{"compound": "amorphous Si0.53Y0.24Zr0.23O1.14N0.49", "method": "r2SCAN", "remark": "a learned potential made the glass", "static dielectric constant": 13.138}
{"compound": "amorphous Se49Ge35Te16", "method": "r2SCAN", "remark": "a learned potential made the glass", "static dielectric constant": 12.951}
{"compound": "amorphous Ge49Se31As11Te9", "method": "r2SCAN", "remark": "a learned potential made the glass", "static dielectric constant": 24.145}
{"compound": "amorphous Si0.6B0.32Al0.08O0.72N0.72", "method": "r2SCAN", "remark": "a learned potential made the glass", "static dielectric constant": 5.593}
{"compound": "amorphous Ge35Ga7Se58", "method": "r2SCAN", "remark": "a learned potential made the glass", "static dielectric constant": 14.575}
{"compound": "amorphous Hf75Sr25 oxynitride with 27% N", "method": "r2SCAN", "remark": "a learned potential made the glass", "static dielectric constant": 18.238}
{"compound": "amorphous TiO2-doped Al2O3 (21.4 mol% TiO2)", "method": "r2SCAN", "remark": "a learned potential made the glass", "static dielectric constant": 9.964}
{"compound": "amorphous Al2O3-GeO2-TiO2-SiO2 (36.7 mol% TiO2, 18.3 mol% Al2O3 and 8.3 mol% SiO2, balance GeO2)", "method": "r2SCAN", "remark": "a learned potential made the glass", "static dielectric constant": 10.975}